Simulation summary

According to r2SCAN+D3(BJ)-ATM, In3Ga3Sb2P4 (Cm) has a volume of the unit cell (24 atoms) of 605.7 Å³.
At the GGA-PBEsol level, HfPtCuIn (F-43m) shows a unit cell volume of 266.3 Å³ and a number of atoms in the cell of 16.
At the r²SCAN level, (NH4)2CsCr(O2)4 (I-42m) shows a unit cell volume of 408.8 Å³ and a number of atoms in the cell of 40.
According to PET-OMAD-S (machine-learned potential), Ca4Au2PbBi (R-3m) has a unit cell volume (hexagonal axes) of 625.7 Å³ and a number of formula units Z of 3.
According to GGA-PBEsol, Sr3B2O6 (R-3c) has a unit cell volume (hexagonal axes, Z = 6) of 877.8 Å³ and a volume per atom of 13.30 Å³.
At the r²SCAN level, Ba4Th3PuN8 (R-3m) shows a unit-cell volume (hexagonal axes) of 934.6 Å³ and a number of atoms in the cell of 48.
At the vdW-DF-cx level, 3C-aluminum nitride shows a cell volume (8 atoms) of 85.01 Å³ and a volume per atom of 10.63 Å³.
According to GGA-PBEsol, SrCa2Zn2Si2 (R-3m) has a volume of the conventional unit cell (hexagonal axes, 21 atoms) of 536.0 Å³ and a volume per atom of 25.53 Å³.